First-principles data

At the r²SCAN+D4 level, AlRhTe4 (P2/m) shows a unit cell volume (Z = 1) of 151.7 Å³ and a volume per atom of 25.28 Å³.
At the r²SCAN+rVV10 level, ZnIn2P4 (I-42d) shows a unit cell volume of 647.6 Å³ and a number of atoms in the cell of 28.
At the PBEsol level, NiAgCu₄ (P3̄m1, No. 164) shows a unit cell volume of 72.95 Å³ and a number of formula units Z of 1.
According to r²SCAN+rVV10, WSnS₂Se₂ (P3̄m1, No. 164) has a unit cell volume (Z = 1) of 131.4 Å³ and a volume per atom of 21.91 Å³.
At the LDA level, MgTi2O4 (Fd-3m) shows a unit cell volume (56 atoms) of 585.6 Å³.
According to r2SCAN, YZr₂Ag (P4mm, No. 99) has a unit cell volume (Z = 1) of 94.72 Å³.
At the r2SCAN level, La₄MgIr (F4̄3m, No. 216) shows a unit cell volume of 2996 Å³ and a number of formula units Z of 16.
According to r2SCAN, Au₈OF₆ (R3̄, No. 148) has a unit cell volume (hexagonal axes) of 701.8 Å³ and a number of formula units Z of 3.